Calculated properties

- SrEuGa₈ in C2/m, no. 12: MACE-MPA-0 (machine-learned potential) unit cell volume (Z = 2) 426.7 Å³
- CsHf₂Te₃Se in P2₁/m, no. 11: r2SCAN+rVV10 cell volume (28 atoms) 981.1 Å³, volume per atom 35.04 Å³
- cubic caesium lead chloride in Pm3̄m, no. 221: r2SCAN+rVV10 unit cell volume (Z = 1) 178.2 Å³, volume per atom 35.63 Å³
- BaAl₂PbO₆ in R3̄, no. 148: DFT (LDA) volume of the conventional unit cell (hexagonal axes, 30 atoms) 434.9 Å³, volume per atom 14.50 Å³
- In₂GaP₃ in Cm, no. 8: DFT (LDA) volume of the unit cell (Z = 2) 276.7 Å³, volume per atom 23.06 Å³
- tantalum diarsenide in C2/m, no. 12: r2SCAN+rVV10 conventional cell volume 214.6 Å³, number of atoms in the cell 12
- stannous sulfide in Cmcm, no. 63: r2SCAN+rVV10 unit cell volume 228.5 Å³, number of atoms in the cell 8, volume per atom 28.56 Å³
- Li3NbO4 in P-43m: DFT-r2SCAN cell volume (Z = 1) 90.48 Å³